- orthorhombic scandium indium telluride (ScInTe₃) (Cmc2₁): r²SCAN with spin–orbit coupling (remark: The undoped crystal's own electrons and holes change the coefficient by 10 μV/K or more up to 10¹⁸ per cm³ at 600 K and up to 10¹⁹ at 900 K, and the second set's often at heavier doping and lower temperature too. Those values hang on the gap, and on giving electrons and holes the same relaxation time. r2SCAN usually makes a gap too narrow. HSE06 gives these bands a gap of 0.86 eV) undoped conductivity σ along lattice vector c divided by scattering time τ at room temperature 0.00021 ×10¹⁸ per Ω m s, undoped conductivity σ along lattice vector c divided by scattering time τ at 600 K 0.071 ×10¹⁸ per Ω m s, undoped conductivity σ along lattice vector c divided by scattering time τ at 900 K 0.63 ×10¹⁸ per Ω m s
- orthorhombic thallium palladium selenide (Tl₂PdSe₂) (Pbam): r²SCAN with spin–orbit coupling (remark: The undoped crystal's own electrons and holes change the coefficient by 10 μV/K or more up to 10²⁰ per cm³ at 300 K, up to 10²⁰ at 600 K and up to 10²¹ at 900 K, and the second set's often at heavier doping and lower temperature too. Those values, of which some even have their sign reversed, hang on the overlap, and on giving electrons and holes the same relaxation time. r2SCAN can close a real gap. HSE06 gives these bands a gap of 0.11 eV) undoped electrical conductivity over relaxation time at room temperature 17 ×10¹⁸ per Ω m s, undoped electrical conductivity over relaxation time at 600 K 23 ×10¹⁸ per Ω m s, undoped electrical conductivity over relaxation time at 900 K 31 ×10¹⁸ per Ω m s